Im-3m Li(110) on P4/mmm MnIr(110), fit 2 by r²SCAN+rVV10 => separation work 2.65 J m⁻², minimum interfacial distance 2.56 Å, Φ(Li) − Φ(MnIr) -1.65 eV
P42/mnm tantalum dioxide (100) covered by P-3m1 discandium carbide (0001) by r²SCAN+rVV10 => separation work 3.04 J m⁻², minimum interfacial distance 2.11 Å, Φ(Sc2C) − Φ(TaO2) -0.06 eV
P63/mmc silver cobalt oxide (0001) covered by I4/mmm indium (101) by r²SCAN+rVV10 (remark: this method failed a lab check: work of separation) => separation work 2.28 J m⁻²
I-4 boron phosphate (100) covered by P-6m2 molybdenum phosphide (10-11) by r²SCAN+rVV10 (remark: this method failed a lab check: work of separation) => separation work 0.449 J m⁻²